Calculated properties

U2Rh3Si5 (space group #72) | the free ion's multiplets | effective magnetic moment of the free f ion at 300 K 3.7 Bohr magnetons
BaTbAgS3 (space group #12) | the free ion's multiplets | effective magnetic moment of the free f ion at 300 K 9.7 Bohr magnetons
Ca2YbIn2H2 (space group #139) | the free ion's multiplets | effective magnetic moment of the free f ion at 300 K 0.00 Bohr magnetons
EuBi3O4Br4 (space group #99) | the free ion's multiplets | effective magnetic moment of the free f ion at 300 K 3.1 Bohr magnetons
YbPO4 (space group I41/amd) | the free ion's multiplets | effective magnetic moment of the free f ion at 300 K 4.5 Bohr magnetons
UOs2Si2 (space group #139) | the free ion's multiplets | effective magnetic moment of the free f ion at 300 K 3.7 Bohr magnetons
SmAuBi2 (space group #129) | the free ion's multiplets | effective magnetic moment of the free f ion at 300 K 1.6 Bohr magnetons
CeCo6Ni6B6 (space group #166) | the free ion's multiplets | effective magnetic moment of the free f ion at 300 K 2.6 Bohr magnetons